Calculated properties

| compound | symmetry | theory | result |
|---|---|---|---|
| hexagonal GdCo3Ga2 | P6/mmm, No. 191 | r2SCAN | density 8.76 g/cm³; energy above competing phases 81 meV/atom; cohesive energy 4.27 eV/atom; states at Fermi level 0.66 per eV per atom |
| tetragonal RuPt2Zn | I-4m2, No. 119 | r2SCAN | density 16.09 g/cm³; mean distance to the nearest neighbour 2.712 Å; lattice constant a 3.908 Å; lattice constant c 7.522 Å; mean distance from the Ru site to its 12 nearest neighbours 2.729 Å |
| monoclinic Li2B3ON3 | Pm, No. 6 | r2SCAN | density 2.33 g/cm³; cohesive energy 5.83 eV/atom |
| monoclinic MgGe(PO4)2 | C2/m, No. 12 | r2SCAN | density 3.79 g/cm³; energy above competing phases 29 meV/atom; cohesive energy 5.30 eV/atom |